crystal & symmetry & method & remark & result \\
\hline
NpLi$_{5}$Se$_{5}$ & No. 12 & r²SCAN shifted to the HSE06 gap & - & calculated onset above band gap 0.06 eV; onset of direct absorption at 10 per μm 1.16 eV; direct absorption at 589 nm 15 per μm; efficiency of an ideal solar cell 0.5 μm thick by direct absorption 28.7 % \\
MnBaSbF & No. 129 & r²SCAN+rVV10 shifted to the HSE06 gap & - & calculated onset above band gap 0.01 eV; onset of direct absorption at 10 per μm 2.43 eV; direct absorption at 589 nm 3.7 per μm; efficiency of an ideal solar cell 0.5 μm thick by direct absorption 30.4 % \\
TmLaS$_{3}$ & No. 11 & r²SCAN shifted to the HSE06 gap & 4f levels left out & calculated onset above band gap 0.93 eV; onset of direct absorption at 10 per μm 3.46 eV; direct absorption at 589 nm 0.27 per μm; efficiency of an ideal solar cell 0.5 μm thick by direct absorption 9.9 % \\
CsTl2HCl4 & Fmm2 & r²SCAN shifted to the HSE06 gap + SOC & - & calculated onset above band gap 0.56 eV; onset of direct absorption at 10 per μm 3.92 eV; direct absorption at 589 nm 0.00 per μm; efficiency of an ideal solar cell 0.5 μm thick by direct absorption 4.0 % \\
Cs2RbZrCl6 & R-3m & r²SCAN+rVV10 shifted to the HSE06 gap & - & calculated onset above band gap 0.17 eV; onset of direct absorption at 10 per μm 1.66 eV; direct absorption at 589 nm 0.00 per μm; efficiency of an ideal solar cell 0.5 μm thick by direct absorption 6.2 % \\
RbK3Zn2Sn2 & Pm & r²SCAN shifted to the HSE06 gap & - & calculated onset above band gap 0.36 eV; onset of direct absorption at 10 per μm 1.80 eV; direct absorption at 589 nm 37 per μm; efficiency of an ideal solar cell 0.5 μm thick by direct absorption 15.9 % \\
AuRuP$_{2}$O$_{8}$ & No. 2 & r²SCAN shifted to the HSE06 gap & - & calculated onset above band gap 0.17 eV; onset of direct absorption at 10 per μm 2.06 eV; efficiency of an ideal solar cell 0.5 μm thick by direct absorption 20.4 % \\
InBa$_{2}$SbS$_{5}$ & No. 36 & r²SCAN+rVV10 shifted to the HSE06 gap & - & calculated onset above band gap 0.56 eV; onset of direct absorption at 10 per μm 3.06 eV; direct absorption at 589 nm 0.00 per μm; efficiency of an ideal solar cell 0.5 μm thick by direct absorption 9.2 % \\
Mn$_{4}$La$_{2}$Ra$_{2}$O$_{11}$ & No. 65 & r²SCAN+U shifted to the HSE06 gap & - & calculated onset above band gap 0.84 eV; onset of direct absorption at 10 per μm 2.87 eV; direct absorption at 589 nm 0.00 per μm; efficiency of an ideal solar cell 0.5 μm thick by direct absorption 7.8 % \\
SrZr4N6 & Cmcm & r²SCAN shifted to the HSE06 gap & - & calculated onset above band gap 0.13 eV; onset of direct absorption at 10 per μm 2.38 eV; direct absorption at 589 nm 4.0 per μm; efficiency of an ideal solar cell 0.5 μm thick by direct absorption 28.3 % \\
TiMn$_{2}$Tl$_{2}$Se$_{4}$ & No. 12 & r²SCAN shifted to the HSE06 gap & - & calculated onset above band gap 0.10 eV; onset of direct absorption at 10 per μm 1.48 eV; direct absorption at 589 nm 9.3 per μm; efficiency of an ideal solar cell 0.5 μm thick by direct absorption 30.2 % \\
Ru$_{2}$Sb$_{3}$As & No. 6 & r²SCAN shifted to the HSE06 gap & - & calculated onset above band gap 0.66 eV; onset of direct absorption at 10 per μm 1.32 eV; direct absorption at 589 nm 21 per μm; efficiency of an ideal solar cell 0.5 μm thick by direct absorption 7.0 % \\